DFT results

| Compound | Space group | System | Method | Result |
|---|---|---|---|---|
| V2Ir3Al | P4/mmm | In substituting for Al, 1 in 4 | AM05 | electronic density of states near the Fermi level (within about 0.4 eV) 0.820 states/eV per atom |
| rhombohedral Ni3O8 | No. 148 | - | PBEsol | electronic density of states near the Fermi level (within about 0.4 eV) 0.479 states/eV per atom; spin polarization P close to the Fermi level 16.16 %; largest atomic spin magnetic moment 0.902 Bohr magnetons |